Simulation summary

Th$_8$S$_7$ (Fm$\bar{3}$m) by DFT-PBE → formation energy per atom -1.68 eV per atom